Computed values

Within LDA+U, MgPdO3 (R-3, no. 148) is found to have a volume of the unit cell (hexagonal axes, 30 atoms) of 307.9 Å³.